Simulation summary

When the (100) surface of Ti5NbBi2 (No. 115) (outermost layer Ti2Bi, subsurface Ti) is calculated with r²SCAN, the work function is 3.71 eV.

We ran PBEsol on a film with its surfaces parallel to the (100) planes of PtSnSe (thickness ~9 Å, Pb replacing the outermost Sn atoms) and found that its work function is 4.58 eV.

We ran r²SCAN on the (10-12) surface of La2Ni2SbAs (No. 187) (outermost layer NiSb, subsurface La) and found that its work function is 3.40 eV.

When the (110) surface of MnFe2Co3 (No. 123) is calculated with r²SCAN, the work function is 4.80 eV.